{"formula": "VMo2O8", "sg": "P-3m1", "xc": "rev-vdW-DF2", "remark": "another spin order may be lower", "magnetic moment [μB/formula unit]": 1.00}
{"formula": "CuAu-I-type PtMn", "xc": "r2SCAN meta-GGA", "magnetic moment [μB/formula unit]": 0.00}